Within HSE06 hybrid DFT, trigonal HfSe$_2$ (hafnium diselenide) (No. 164) is found to have a calculated layer band gap of 1.31 eV.